Calculated properties

Zn3Rh4V in Pmmm; r²SCAN; energy above the convex hull: 24 meV/atom; cohesive energy per atom: 4.35 eV atom⁻¹; DOS at EF: 0.47 per eV per atom; unrenormalised electronic heat capacity coefficient: 8.88 mJ/(mol K²); mass per unit volume: 10.22 g/cm³
Mg3NiPt12 in P4/mmm; r²SCAN; energy above the convex hull: 5 meV/atom; cohesive energy per atom: 5.36 eV atom⁻¹; DOS at EF: 0.90 per eV per atom; unrenormalised electronic heat capacity coefficient: 33.9 mJ/(mol K²); mass per unit volume: 17.19 g/cm³; E_form (SOC): -0.468 eV atom⁻¹
Sn4Pt3PdCa2 in P-4m2; r²SCAN; energy above the convex hull: 36 meV/atom; cohesive energy per atom: 4.62 eV atom⁻¹; DOS at EF: 0.41 per eV per atom; unrenormalised electronic heat capacity coefficient: 9.7 mJ/(mol K²); mass per unit volume: 9.27 g/cm³; E_form (SOC): -0.765 eV atom⁻¹
FeMn5Ge3 in P63/mcm; r²SCAN; energy above the convex hull: 69 meV/atom; cohesive energy per atom: 3.71 eV atom⁻¹; DOS at EF: 0.59 per eV per atom; unrenormalised electronic heat capacity coefficient: 12.51 mJ/(mol K²); mass per unit volume: 7.32 g/cm³
GaZnNi14 in Amm2; r²SCAN; energy above the convex hull: 48 meV/atom; cohesive energy per atom: 4.39 eV atom⁻¹; DOS at EF: 1.03 per eV per atom; unrenormalised electronic heat capacity coefficient: 38.7 mJ/(mol K²); mass per unit volume: 9.19 g/cm³
Zn5Ag2Ba in Immm; r²SCAN; energy above the convex hull: 127 meV/atom; cohesive energy per atom: 1.99 eV atom⁻¹; DOS at EF: 0.47 per eV per atom; unrenormalised electronic heat capacity coefficient: 8.80 mJ/(mol K²); mass per unit volume: 6.98 g/cm³
InGe2SbTe5 in P3m1; r2SCAN+rVV10; energy above the convex hull: 48 meV/atom; cohesive energy per atom: 3.04 eV atom⁻¹; DOS at EF: 0.33 per eV per atom; unrenormalised electronic heat capacity coefficient: 6.93 mJ/(mol K²); mass per unit volume: 6.33 g/cm³; E_form (SOC): -0.139 eV atom⁻¹ [lab value: InGe2SbTe5 (trigonal, P-3m1): density 6.4356 g/cm³ (X-ray density from lattice parameters)]
In3Ni2Y2 in C2/m; r²SCAN; energy above the convex hull: 64 meV/atom; cohesive energy per atom: 4.02 eV atom⁻¹; DOS at EF: 0.80 per eV per atom; unrenormalised electronic heat capacity coefficient: 13.16 mJ/(mol K²); mass per unit volume: 7.38 g/cm³
Yb4Si2O7S3 in I41/amd; r²SCAN; energy above the convex hull: 60 meV/atom; cohesive energy per atom: 5.77 eV atom⁻¹; DOS at EF: 0.90 per eV per atom; unrenormalised electronic heat capacity coefficient: 34.1 mJ/(mol K²); mass per unit volume: 6.94 g/cm³; E_form (SOC): -2.896 eV atom⁻¹
InMg2La5 in I4/mmm; r²SCAN; energy above the convex hull: 81 meV/atom; cohesive energy per atom: 3.36 eV atom⁻¹; DOS at EF: 1.20 per eV per atom; unrenormalised electronic heat capacity coefficient: 22.56 mJ/(mol K²); mass per unit volume: 5.47 g/cm³
AuNb2S6 in C2/m; r2SCAN+rVV10; energy above the convex hull: 38 meV/atom; cohesive energy per atom: 4.81 eV atom⁻¹; DOS at EF: 0.22 per eV per atom; unrenormalised electronic heat capacity coefficient: 4.77 mJ/(mol K²); mass per unit volume: 5.35 g/cm³; E_form (SOC): -0.839 eV atom⁻¹
In2Pd8Zr in C2/m; r²SCAN; energy above the convex hull: 86 meV/atom; cohesive energy per atom: 4.52 eV atom⁻¹; DOS at EF: 0.45 per eV per atom; unrenormalised electronic heat capacity coefficient: 11.7 mJ/(mol K²); mass per unit volume: 10.89 g/cm³